orthorhombic FePd2Se2 in Ibam, No. 72 by r2SCAN (remark: doubtful) → mean atomic volume 16.7 Å3/atom
monoclinic In2Ga2SSe3 in Pm, No. 6 by HSE06+D3(BJ) → conduction-band effective mass 0.18 m_0